{"formula": "Ni2Te", "sg": "Cmcm", "xc": "PBEsol+DMFT", "γ [mJ/(mol K²)]": 12.498}